Calculated properties

WPd6Ga [P4/mmm], +2% biaxial strain in the (100) plane by DFT-r2SCAN -> atomic volume 15.1 A^3/atom
AuTi4S8 [F-43m] by DFT-r2SCAN -> calculated VBM–CBM gap 0.00 eV